| crystal | symmetry | system | functional | azimuthally averaged tensile surface stress [N/m] |
|---|---|---|---|---|
| Mo2S3 (dimolybdenum trisulfide) | No. 11 | (10-1)-oriented surface, outermost layer S, subsurface S and MoS | r2SCAN | 0.8 |